First-principles data

- CuRhF6 in P-31c: DFT-HSE06 calculated widest gap in the density of states around EF 1.099 eV, calculated electronic gap between occupied and empty levels 1.099 eV, max. atomic spin moment ms 1.177 Bohr magnetons
- Cd₂Zn₄S₃Te₃ in #156, Hg substituting for Cd (HgCd) (next to 3 S and 1 Te), on 1 of 8 sublattice sites: DFT-HSE06 calculated widest gap in the density of states around EF 0.740 eV, calculated electronic gap between occupied and empty levels 0.740 eV
- ScAlO₃ perovskite, Ti substituting for Sc (TiSc), on 1 of 8 sublattice sites: DFT-r2SCAN calculated widest gap in the density of states around EF 3.242 eV, calculated electronic gap between occupied and empty levels 0.947 eV
- ordered BaSe₀.₅Te₀.₅ in #59, Cl substituting for Se (ClSe), on 1 of 8 sublattice sites: DFT-HSE06 calculated widest gap in the density of states around EF 2.322 eV, calculated electronic gap between occupied and empty levels 0.000 eV
- Mg2SnGeN4 in Pmn21: DFT-HSE06 calculated widest gap in the density of states around EF 2.759 eV, calculated electronic gap between occupied and empty levels 2.759 eV
- ordered Ge₀.₅₆₂₅Si₀.₄₃₇₅ in #156, As substituting for Ge (AsGe) (site 6 of 9), on 1 of 27 sublattice sites: DFT-HSE06 calculated widest gap in the density of states around EF 0.629 eV, calculated electronic gap between occupied and empty levels 0.000 eV
- GaN in #136, neutral missing Ga atom (VGa), calculated in a cell of 32 atoms: GW (G₀W₀@r²SCAN) calculated widest gap in the density of states around EF 1.447 eV [measured: undoped GaN (hexagonal, P63mc): band gap 3.36 eV (300 K)]
- LaNiO₆At in #149, Ba substituting for La (BaLa), on 1 of 6 sublattice sites: DFT-HSE06 calculated widest gap in the density of states around EF 1.498 eV, calculated electronic gap between occupied and empty levels 0.000 eV